Computed values

r2SCAN+rVV10 run on KNbOBr2Cl2 (C2) finished: hole DOS effective mass = 4.6 m0, VB effective density of states at 300 K = 2.5e+20 cm^-3, energy offset between the first and second valence bands = 0.16 eV